Simulation summary

DFT (r2SCAN) run on lithium barium aluminum silicide LiBa2AlSi2 (No. 72) finished: unit cell volume (24 atoms) = 638.4 Å³
MACE-MPA-0+D3(BJ) (machine-learned potential) run on Cu2HgSiSe4 (No. 82) finished: cell volume V (16 atoms) = 359.8 Å³
DFT (r2SCAN) run on fluorite-type SnO2 (Fm-3m) finished: cell volume = 130.1 Å³, number of formula units Z = 4, volume per atom = 10.84 Å³
hybrid DFT (HSE06) run on Hf-V-Ag compound Hf5VAg4 (No. 65) finished: unit cell volume = 392.7 Å³, number of formula units Z = 2, volume per atom = 19.64 Å³
DFT (LDA) run on hexagonal close-packed Ag finished: unit cell volume (2 atoms) = 32.16 Å³
PET-MAD-S 1.6 (machine-learned potential) run on Sc-Ti-Al compound ScTi2Al4 (No. 139) finished: unit cell volume = 245.2 Å³, number of atoms in the cell = 14, volume per atom = 17.51 Å³
DFT-PBEsol run on Hf2WCu (P4/mmm) finished: unit-cell volume = 68.82 Å³, number of formula units Z = 1
DFT (r2SCAN) run on barium tin oxide BaSn2O3 (No. 15) finished: unit cell volume (24 atoms) = 501.9 Å³, volume per atom = 20.91 Å³